First-principles data

Compound & Symmetry & Case & Theory & Surface ionisation energy [eV] \\
\hline
ordered CuGa0.5Al0.5S2(101) & #82 & outermost layer S, subsurface Al, S and Ga, from the bulk band edges & r2SCAN & 5.57 \\